Computed values

## wurtzite-stannite MgCu2SiS4
r²SCAN results
remark: signs depend on the cell's orientation
EO coefficient r33: -0.47 pm/V
EO coefficient r13: -0.44 pm/V
EO coefficient r23: 0.23 pm/V
EO coefficient r42: 0.10 pm/V
EO coefficient r51: -0.03 pm/V

## cubic GaPtTa (F-43m)
r²SCAN results
remark: signs depend on the cell's orientation
EO coefficient r41: -1.79 pm/V